Calculated properties

Crystal & Symmetry & Theory & Remark & Result \\
\hline
α-quartz SiO2 & - & GGA-PBE & - & volume of the unit cell 113.1 Å³; number of formula units Z 3 \\
Tl3SbO4 & P63 & r2SCAN+rVV10 & - & volume of the unit cell 341.1 Å³; number of formula units Z 2; volume per atom 21.32 Å³ \\
CdHg2Zn3S6 & P3m1 & GGA-PBEsol & - & cell volume (Z = 1) 264.5 Å³ \\
Ca2PdAu & P21/m & r²SCAN & - & volume of the conventional unit cell (8 atoms) 193.8 Å³ \\
BaSrCaB2O6 & Cm & SevenNet-0 (machine-learned potential) & - & cell volume (22 atoms) 300.9 Å³; volume per atom 13.68 Å³ \\
Sc2O3 & R-3c & rigid-ion Morse (force field) & - & unit cell volume (hexagonal axes) 352.3 Å³; number of formula units Z 6 \\
UNi4Zn & F-43m & r²SCAN & - & unit-cell volume 319.2 Å³; number of atoms in the cell 24 \\
A15 Nb3Sn & Pm-3n & r²SCAN & - & cell volume V (Z = 2) 149.2 Å³; volume per atom 18.65 Å³ \\
ordered Ba0.5Ca0.5Sc2O4 & F-43m & rigid-ion Morse (force field) & - & unit cell volume 806.0 Å³; number of atoms in the cell 56 \\
ordered Ba0.5Ca0.5ZnGa & P-3m1 & GGA-PBEsol & - & unit-cell volume 140.4 Å³; number of atoms in the cell 6 \\
Mg4IrCu & I422 & GGA-PBEsol & - & cell volume (12 atoms) 214.5 Å³ \\
Ca3Mg8Zn3 & Immm & r²SCAN & - & unit cell volume 679.8 Å³; number of atoms in the cell 28 \\
BaPtO3 & C2/m & MACE-MPA-0 (machine-learned potential) & - & unit cell volume 322.2 Å³; number of atoms in the cell 20 \\
CaCdSi & P4/nmm & r2SCAN+D3(BJ)-ATM & - & cell volume V 137.0 Å³; number of formula units Z 2; volume per atom 22.83 Å³ \\
CoMn5Se12 & C2/m & r2SCAN+rVV10 & - & unit cell volume 742.0 Å³; number of formula units Z 2 \\
HfAu4Ag & C2/m & r²SCAN & doubtful: it relaxed to a cell whose proportions differ from the given one's by over 8% & cell volume V 218.5 Å³; number of atoms in the cell 12 \\
Hf2Si & I4/mcm & PET-OMat-S (machine-learned potential) & - & cell volume 224.5 Å³; number of atoms in the cell 12 \\
Na2ZnSiS4 & I-4 & HSE & - & unit cell volume 359.4 Å³; number of formula units Z 2; volume per atom 22.46 Å³ \\
RbAuSe & Cmcm & GGA-PBE & - & unit cell volume (12 atoms) 426.5 Å³ \\
Ti2V2Si3Ge & Pm & PET-OMat-S (machine-learned potential) & - & volume of the unit cell 115.1 Å³; number of formula units Z 1 \\
TiP2S6 & Fdd2 & r2SCAN+rVV10 & - & unit cell volume 1787 Å³; number of atoms in the cell 72 \\
Rb3TiCl4F2 & I4/mmm & r2SCAN+rVV10 & - & unit cell volume 546.6 Å³; number of formula units Z 2 \\
Sc2ZrZn & P4/mmm & r²SCAN & - & conventional cell volume 84.79 Å³; number of atoms in the cell 4 \\
Ta3Ru8Sn5 & C2/m & r²SCAN & - & unit-cell volume (Z = 2) 521.6 Å³ \\